Computed values

With a search for surface states (r2SCAN), we obtain for CuAlSiSe$_{4}$ (space group #82) a computed reach of empty surface states into the gap of 0.20 eV, a computed reach of filled surface states into the gap of 0.51 eV and a computed part of the gap that surface states fill of 0.71 eV.